AgAl3 (C2/m) by PBE+D3(BJ) => conventional cell volume 128.8 Å³, number of atoms in the cell 8
MgGa2Te2Se2 (C2) by r2SCAN+rVV10 => conventional cell volume (14 atoms) 399.1 Å³
PtV2Se6 (C2/m) by r2SCAN+rVV10 => conventional cell volume (Z = 2) 365.2 Å³, volume per atom 20.29 Å³
osbornite (TiN) by DFT-PBE => conventional cell volume 76.85 Å³, number of atoms in the cell 8
HfNbC2 (R-3m) by DFT (r2SCAN) => conventional cell volume (hexagonal axes, 12 atoms) 141.4 Å³
RhCu4 (I4/m) by DFT (r2SCAN) => conventional cell volume (Z = 2) 120.1 Å³, volume per atom 12.01 Å³
TiS3 (P21/m) by PET-MAD-S 1.6+D3(BJ) (machine-learned potential) => conventional cell volume 147.2 Å³, number of atoms in the cell 8
SrFeAsO (Cmc21) by DFT (r2SCAN) => conventional cell volume (16 atoms) 328.2 Å³